[PET-OMat-S (machine-learned potential)] In3Ga4AlAs8 [Pm, monoclinic]: unit cell volume = 414.7 Å³, number of atoms in the cell = 16, volume per atom = 25.92 Å³
[rSCAN] Zr3Ti3GaBi2 [P-62m, hexagonal]: unit cell volume (9 atoms) = 186.5 Å³
[MACE-MPA-0 (machine-learned potential)] AsTaS4 [Cmmm, orthorhombic]: unit-cell volume = 258.2 Å³, number of formula units Z = 2
[rev-vdW-DF2] Sc3Al2GaN6 [P3m1]: volume of the conventional unit cell (12 atoms) = 151.5 Å³, volume per atom = 12.62 Å³
[MACE-MPA-0 (machine-learned potential)] Pd7Cu5 [C2/m, monoclinic]: unit cell volume (24 atoms) = 340.3 Å³, volume per atom = 14.18 Å³
[HSE06+D3] Zn2ScO2N [R3m, rhombohedral]: volume of the unit cell (hexagonal axes) = 204.8 Å³, number of atoms in the cell = 18
[DFT-HSE06] CsCl-type PbSe: volume of the unit cell (Z = 1) = 52.81 Å³
[r²SCAN+rVV10] Sr2ZnSiS5 [P21/c, monoclinic]: cell volume = 847.4 Å³, number of formula units Z = 4
[DFT-PBEsol] Ta2PtAl3 [R-3m, rhombohedral]: unit-cell volume (hexagonal axes) = 275.4 Å³, number of atoms in the cell = 18, volume per atom = 15.30 Å³
[DFT-r2SCAN] Sc4AuSnN [Cmcm, orthorhombic]: volume of the unit cell = 546.3 Å³, number of formula units Z = 4, volume per atom = 19.51 Å³
[vdW-DF-C09] GeS [F-43m, cubic]: volume of the conventional unit cell = 222.9 Å³, number of formula units Z = 4
[r²SCAN+rVV10] BaCrO3 [P63/mmc, hexagonal]: cell volume = 134.7 Å³, number of formula units Z = 2
[DFT-r2SCAN] Sc2NbC2Se [P-3m1, trigonal]: conventional cell volume = 84.96 Å³, number of atoms in the cell = 6, volume per atom = 14.16 Å³
[PET-OMat-S (machine-learned potential)] Si2GeSn [P3m1, trigonal] (remark: doubtful: it relaxed to a cell whose proportions differ from the given one's by over 8%): conventional cell volume = 195.6 Å³, number of formula units Z = 2
[DFT-PBEsol] K2P4S7 [C2/c, monoclinic]: unit-cell volume (Z = 4) = 1248 Å³, volume per atom = 24.00 Å³
[r²SCAN+rVV10] Cs2S3 [Cmc21, orthorhombic]: unit cell volume = 667.4 Å³, number of atoms in the cell = 20, volume per atom = 33.37 Å³
[GAM] Hg3SSe2 [Cc, monoclinic]: unit cell volume = 748.5 Å³, number of atoms in the cell = 24
[r²SCAN+U] TiV2O7 [Pa-3]: cell volume V = 630.8 Å³, number of formula units Z = 4
[DFT (LDA)] diamond cubic Si [Fd-3m]: unit cell volume = 156.6 Å³, number of atoms in the cell = 8, volume per atom = 19.57 Å³
[MACE-MPA-0 (machine-learned potential)] V2MnCoBi2 [R3m]: unit cell volume (hexagonal axes, Z = 3) = 321.2 Å³, volume per atom = 17.84 Å³
[PET-OMAD-S (machine-learned potential)] cubic perovskite SrSnO3: unit cell volume (Z = 1) = 66.86 Å³
[SevenNet-l3i5 (machine-learned potential)] Ni2AlSi [Fm-3m, cubic]: volume of the unit cell = 183.4 Å³, number of formula units Z = 4
[r²SCAN+rVV10] Y5Al3 [P63/mcm]: unit cell volume = 436.8 Å³, number of formula units Z = 2
[DFT-r2SCAN] ScSbRu2O6 [C2/m]: volume of the conventional unit cell = 231.3 Å³, number of atoms in the cell = 20
[MACE-MPA-0 (machine-learned potential)] RePt3 [I4/mmm, tetragonal]: cell volume (8 atoms) = 121.4 Å³
[r²SCAN+U] Mg14FeVO16 [Pmmm]: volume of the unit cell (32 atoms) = 301.4 Å³
[DFT-PBEsol] RuCo [R-3m, rhombohedral] (remark: not the ground state): cell volume (hexagonal axes) = 71.09 Å³, number of formula units Z = 3
[r²SCAN+U] UWO5 [P2221, orthorhombic]: unit-cell volume = 196.3 Å³, number of atoms in the cell = 14, volume per atom = 14.02 Å³
[PET-OMat-S (machine-learned potential)] Ba2CoGa [R3m]: unit cell volume (hexagonal axes, 12 atoms) = 435.6 Å³, volume per atom = 36.30 Å³
[DFT-r2SCAN] Ti3C2S2 [R-3m, rhombohedral]: unit cell volume (hexagonal axes, Z = 3) = 287.5 Å³
[BEEF-vdW] NbCr3C4 [Pm-3m, cubic] (remark: doubtful): volume of the conventional unit cell (Z = 1) = 76.95 Å³
[DFT-HSE06] ZnHg3S4 [R3m, rhombohedral]: unit cell volume (hexagonal axes) = 587.6 Å³, number of formula units Z = 3